Computed values

At the PBEsol level, La2Ni3Pd2Au2 in No. 42 shows a conventional cell volume of 616.1 Å³, a number of formula units Z of 4 and a volume per atom of 17.11 Å³.